Simulation summary

* cubic Co$_{2}$NiAl (Fm-3m), uniaxially strained by -1.6% along [111]: PBEsol+DMFT electronic heat capacity coefficient γ 49.88 mJ/(mol K²)
* orthorhombic Ti$_{2}$AuB$_{2}$ (Cmmm): r²SCAN energy above hull 66 meV/atom, cohesive energy 5.83 eV/atom, states at Fermi level 0.34 per eV per atom, unenhanced Sommerfeld coefficient 4.05 mJ/(mol K²), density 8.88 g/cm³, formation energy with spin-orbit coupling -0.811 eV/atom